* chalcopyrite-type BeSiP<sub>2</sub>: optB86b-vdW net magnetic moment 0.0 μB per atom
* HgAl<sub>2</sub>SiAs<sub>4</sub> [I-42m, No. 121]: r2SCAN+rVV10 net magnetic moment 0.0 μB per atom
* CaIn(BO<sub>3</sub>)<sub>2</sub> [R-3, No. 148]: r2SCAN net magnetic moment 0.1 μB per atom
* Li2PbPuS4 [P2/m]: r2SCAN net magnetic moment 0.0 μB per atom
* BaRu<sub>2</sub>Ga<sub>2</sub>B [P4/mmm, No. 123]: r2SCAN net magnetic moment 0.0 μB per atom
* CsGdZnTe3 [Cmcm]: r2SCANh (remark: in its own antiferromagnetic order) net magnetic moment 0.0 μB per atom
* MnIn [P6/mmm, No. 191], +2% uniaxial strain along [11-20]: HSE12 net magnetic moment 2.1 μB per atom
* KMoPO<sub>5</sub>Cl (100) [P4/nmm, No. 129], 9.7 Å film: PBEsol net magnetic moment 0.1 μB per atom